PtNi4Co2Mn (space group Fmm2) by r2SCAN meta-GGA → volume of the conventional unit cell (Z = 4) 373.9 Å³
Ag5CsTe3 (space group P42/mnm) by r²SCAN+D3 → volume of the conventional unit cell 971.6 Å³, number of formula units Z 4
WHf2 (space group Fmmm) by MACE-MPA-0 (machine-learned potential) → volume of the conventional unit cell 237.1 Å³, number of formula units Z 4
AgMgKTe2 (space group I-4m2) by DFT (PBEsol) → volume of the conventional unit cell 297.4 Å³, number of formula units Z 2